With r²SCAN+rVV10, we obtain for Rb3Y3ZrTe8 (R-3m) a volume of the unit cell (hexagonal axes, 45 atoms) of 1714 Å³.
Calculations on Ti$_6$PtAu (Pm-3) with rSCAN yield a cell volume V of 129.0 Å³, a number of atoms in the cell of 8 and a volume per atom of 16.12 Å³.
Calculations on MoNb$_2$Si$_3$Ge$_3$ (C2) with r2SCAN yield a volume of the conventional unit cell of 269.2 Å³, a number of formula units Z of 2 and a volume per atom of 14.96 Å³.
With vdW-DF-cx, we obtain for HfW$_2$GeO$_8$ (Immm) a volume of the conventional unit cell (24 atoms) of 267.5 Å³.
With r²SCAN+rVV10, we obtain for Ti4OS8Cl6 (C2/c) a volume of the unit cell (76 atoms) of 1773 Å³.
Calculations on SrSbS$_2$I (P2$_1$/m) with HSE06 yield a unit cell volume of 346.6 Å³ and a number of formula units Z of 2.
With r²SCAN+D4, we obtain for Ni2HfGa (Fm-3m) a unit cell volume of 217.1 Å³, a number of atoms in the cell of 16 and a volume per atom of 13.57 Å³.
Calculations on cubic TaN with PBEsol yield a unit cell volume of 83.99 Å³ and a number of atoms in the cell of 8.
With HSE06, we obtain for LaPtGaN (P4/nmm) a unit cell volume of 140.5 Å³ and a number of atoms in the cell of 8.
With SOGGA11, we obtain for MgZn$_2$WN$_4$ (I-42m) a volume of the unit cell of 199.7 Å³ and a number of formula units Z of 2.
Calculations on Cu$_2$SiP$_2$ (Pmmm) with r2SCAN yield a unit cell volume (Z = 1) of 75.76 Å³.
With r²SCAN+rVV10, we obtain for Sr$_2$FeSbO$_6$ (Fm-3m) a volume of the conventional unit cell (Z = 4) of 495.2 Å³.